Simulation summary

When Ba2Ca2SbAsO (I4mm) is calculated with r2SCAN and r2SCAN+rVV10, the highest polar longitudinal frequency is 343 cm-1.

We ran r2SCAN on lutetium carbodiimide (Lu2(CN2)3) (R-3c) and found that its highest polar longitudinal frequency is 2268 cm-1.

We ran r2SCAN on BeS (P63mc) and found that its highest polar longitudinal frequency is 673 cm-1.

We ran r2SCAN on BaSrZnO3 (Cmcm) and found that its highest polar longitudinal frequency is 536 cm-1.

We ran r2SCAN on erbium gallium sulfide (Er3GaS6) (Cmc2_1) and found that its highest polar longitudinal frequency is 387 cm-1.

When niobium(IV) oxide (NbO2) (P2_1/c) is calculated with PBEsol+U, the highest polar longitudinal frequency is 725 cm-1.

When silver mercury aluminum sulfide (AgHg2AlS4) (I-42m) is calculated with r2SCAN, the highest polar longitudinal frequency is 446 cm-1.

When InGaWO6 (P-31c) is calculated with r2SCAN, the highest polar longitudinal frequency is 761 cm-1.

We ran r2SCAN on Ho2ZnS4 (Pnma) and found that its highest polar longitudinal frequency is 368 cm-1.

We ran r2SCAN+rVV10 and HSE06 on hexagonal caesium copper trichloride (P6_122) and found that its highest polar longitudinal frequency is 294 cm-1.

When α-cuprous tetrachloroaluminate is calculated with r2SCAN, the highest polar longitudinal frequency is 511 cm-1.

We ran r2SCAN and r2SCAN+rVV10 on barium strontium telluride (BaSr4Te5) (I4/mmm) and found that its highest polar longitudinal frequency is 166 cm-1.

We ran r2SCAN+rVV10 and PBEsol+U on Ba3MnUS6 (R-3c) and found that its highest polar longitudinal frequency is 302 cm-1.

We ran r2SCAN on zinc tin oxide (Zn2Sn3O8) (P6_3mc) and found that its highest polar longitudinal frequency is 670 cm-1.

We ran r2SCAN on calcium aluminum tantalum oxide (Ca2AlTaO6) (P2_1/c) and found that its highest polar longitudinal frequency is 793 cm-1.

When barium manganese aluminum fluoride (BaMnAlF7) (C2/c) is calculated with r2SCAN+U and HSE06, the highest polar longitudinal frequency is 691 cm-1.

We ran r2SCAN on LaYSb2O8 (I-4) and found that its highest polar longitudinal frequency is 780 cm-1.

When In3PS3 (Pmn2_1) is calculated with r2SCAN and r2SCAN+rVV10, the highest polar longitudinal frequency is 381 cm-1.

When Cu3NbTe2Se2 (Cmm2) is calculated with r2SCAN and r2SCAN+rVV10, the highest polar longitudinal frequency is 312 cm-1.

When Ba2ZnSbN (P21/m) is calculated with r2SCAN and r2SCAN+rVV10, the highest polar longitudinal frequency is 614 cm-1.

When Zn4SeS3 (R3m) is calculated with r2SCAN, the highest polar longitudinal frequency is 338 cm-1.

When strontium zinc antimonide (Sr2ZnSb2) (Cmc2_1) is calculated with r2SCAN and r2SCAN+rVV10, the highest polar longitudinal frequency is 183 cm-1.

We ran r2SCAN on silver platinum selenide (AgPt2Se3) (P-3m1) and found that its highest polar longitudinal frequency is 231 cm-1.

When NaI·2H2O (P-1) is calculated with r2SCAN and r2SCAN+rVV10, the highest polar longitudinal frequency is 3657 cm-1.

When Cu2Al2Te3S (C2) is calculated with r2SCAN and r2SCAN+rVV10, the highest polar longitudinal frequency is 420 cm-1.

We ran r2SCAN+U and HSE06 on magnesium iron vanadium oxide (Mg14FeVO16) (Pmmm) and found that its highest polar longitudinal frequency is 710 cm-1.

When LaSnSbO6 (P312) is calculated with r2SCAN, the highest polar longitudinal frequency is 682 cm-1.

We ran r2SCAN+U and HSE06 on magnesium iron chromium oxide (MgFeCrO4) (P4_122) and found that its highest polar longitudinal frequency is 706 cm-1.

We ran r2SCAN on Ag2B2SeS3 (C2) and found that its highest polar longitudinal frequency is 682 cm-1.

When lanthanum tantalum oxide (La3TaO7) (P-1) is calculated with r2SCAN, the highest polar longitudinal frequency is 670 cm-1.

When barium cuprate (BaCuO2) (Cmcm) is calculated with r2SCAN and HSE06, the highest polar longitudinal frequency is 546 cm-1.

When zinc manganese sulfide (Zn3MnS4) (P3m1) is calculated with r2SCAN and HSE06, the highest polar longitudinal frequency is 349 cm-1.